compound & symmetry & theory & remark & result & experimental value \\
\hline
orthorhombic FNb$_3$O$_7$ & Pnma & r2SCAN & - & energy above the hull (EAH) 28 meV per atom; atomisation energy per atom 6.58 eV per atom; crystallographic density D$_x$ 4.37 g/cm3 & FNb3O7 (orthorhombic, Cmmm): density 4.37 g/cm³ (calculated from X-ray cell) \\
Ba2LaCu3O6 & P4/mmm & r2SCAN+U & - & energy above the hull (EAH) 0.0 meV per atom; crystallographic density D$_x$ 6.34 g/cm3 & - \\
monoclinic Ga$_2$O$_6$VZn & C2/c & r2SCAN+U & - & energy above the hull (EAH) 88 meV per atom; crystallographic density D$_x$ 5.12 g/cm3 & - \\
tetragonal AgAuGa$_2$Se$_4$ & I$\bar{4}$ & r2SCAN+rVV10 & - & energy above the hull (EAH) 54 meV per atom; atomisation energy per atom 3.41 eV per atom; crystallographic density D$_x$ 6.50 g/cm3; ΔE$_f$ with SOC -0.424 eV per atom & - \\
triclinic Cd$_2$F$_{10}$HP & P$\bar{1}$ & r2SCAN & - & energy above the hull (EAH) 22 meV per atom; atomisation energy per atom 3.67 eV per atom; crystallographic density D$_x$ 4.79 g/cm3 & - \\
CaInP & P3m1 & r2SCAN+rVV10 & - & energy above the hull (EAH) 109 meV per atom; atomisation energy per atom 3.62 eV per atom; crystallographic density D$_x$ 4.02 g/cm3 & - \\
TlPr(SeO$_{4}$)$_{2}$ & R$\bar{3}$, no. 148 & r2SCAN & 4f levels left out & energy above the hull (EAH) 0.0 meV per atom; crystallographic density D$_x$ 5.20 g/cm3; ΔE$_f$ with SOC -1.433 eV per atom & - \\
monoclinic F$_7$Rb$_3$Sn & Cm & r2SCAN & - & energy above the hull (EAH) 48 meV per atom; atomisation energy per atom 3.99 eV per atom; crystallographic density D$_x$ 4.03 g/cm3; ΔE$_f$ with SOC -2.926 eV per atom & - \\
orthorhombic ordered Cs$_{0.25}$Rb$_{0.75}$Br & Cmmm & r2SCAN+rVV10 & - & energy above the hull (EAH) 18 meV per atom; atomisation energy per atom 3.14 eV per atom; crystallographic density D$_x$ 3.51 g/cm3 & - \\
triclinic C$_{22}$H$_{28}$I$_2$N$_4$O$_2$PtS$_2$ & P$\bar{1}$ & r2SCAN+rVV10 & - & energy above the hull (EAH) 161 meV per atom; atomisation energy per atom 4.68 eV per atom; crystallographic density D$_x$ 2.23 g/cm3; ΔE$_f$ with SOC -0.168 eV per atom & - \\
C7H6N2S & P21/m & r2SCAN+rVV10 & - & energy above the hull (EAH) 147 meV per atom; atomisation energy per atom 5.09 eV per atom; crystallographic density D$_x$ 1.52 g/cm3 & - \\
monoclinic CdCu$_2$S$_2$SiTe$_2$ & C2 & r2SCAN & - & energy above the hull (EAH) 58 meV per atom; atomisation energy per atom 3.40 eV per atom; crystallographic density D$_x$ 5.25 g/cm3; ΔE$_f$ with SOC -0.393 eV per atom & - \\
monoclinic LiMo$_4$Nd$_2$O$_{16}$Rb & C2/c & r2SCAN & 4f levels left out & energy above the hull (EAH) 0.0 meV per atom; crystallographic density D$_x$ 5.00 g/cm3 & - \\
TlO(OH) & Pmn21 & r2SCAN & - & energy above the hull (EAH) 0.0 meV per atom; atomisation energy per atom 3.41 eV per atom; crystallographic density D$_x$ 8.72 g/cm3; ΔE$_f$ with SOC -0.861 eV per atom & - \\
orthorhombic C$_4$O$_4$Ru & Ibam & r2SCAN+rVV10 & - & energy above the hull (EAH) 230 meV per atom; atomisation energy per atom 6.13 eV per atom; crystallographic density D$_x$ 2.61 g/cm3 & - \\
cubic Eu$_3$O$_{12}$Sb$_5$ & I$\bar{4}$3m & r2SCAN & - & energy above the hull (EAH) 14 meV per atom; atomisation energy per atom 4.81 eV per atom; crystallographic density D$_x$ 6.43 g/cm3; ΔE$_f$ with SOC -2.143 eV per atom & - \\
monoclinic C$_{14}$H$_{19}$NO & C2 & r2SCAN+rVV10 & - & energy above the hull (EAH) 113 meV per atom; atomisation energy per atom 4.72 eV per atom; crystallographic density D$_x$ 1.22 g/cm3 & - \\
CmTeI & Pmmn & r2SCAN+rVV10 & - & energy above the hull (EAH) 24 meV per atom; atomisation energy per atom 4.22 eV per atom; crystallographic density D$_x$ 6.99 g/cm3; total magnetization 0.00 μB per formula unit; ΔE$_f$ with SOC -1.495 eV per atom & - \\
monoclinic C$_{12}$H$_{16}$N$_2$O$_4$S$_2$ & P2$_1$ & r2SCAN+rVV10 & - & energy above the hull (EAH) 178 meV per atom; atomisation energy per atom 4.66 eV per atom; crystallographic density D$_x$ 1.53 g/cm3 & - \\
cubic Mo$_2$O$_4$Zn & Fd$\bar{3}$m & r2SCAN+U & - & energy above the hull (EAH) 0.0 meV per atom; crystallographic density D$_x$ 6.34 g/cm3 & - \\
monoclinic Br$_4$OsY$_4$ & C2/c & r2SCAN+rVV10 & - & energy above the hull (EAH) 0.0 meV per atom; atomisation energy per atom 5.01 eV per atom; crystallographic density D$_x$ 5.64 g/cm3; ΔE$_f$ with SOC -1.459 eV per atom & - \\
hexagonal BrSb$_3$Sr$_5$ & P6$_3$/mcm & r2SCAN+rVV10 & - & energy above the hull (EAH) 0.0 meV per atom; atomisation energy per atom 3.70 eV per atom; crystallographic density D$_x$ 4.88 g/cm3; ΔE$_f$ with SOC -1.518 eV per atom & - \\
Cs3Ho2ScTe6 & C2/m & r2SCAN+rVV10 & 4f levels left out & energy above the hull (EAH) 5 meV per atom; crystallographic density D$_x$ 5.70 g/cm3; ΔE$_f$ with SOC -1.579 eV per atom & - \\
monoclinic O$_3$SeSr & P2$_1$/c & r2SCAN+rVV10 & - & energy above the hull (EAH) 71 meV per atom; atomisation energy per atom 4.68 eV per atom; crystallographic density D$_x$ 4.76 g/cm3 & - \\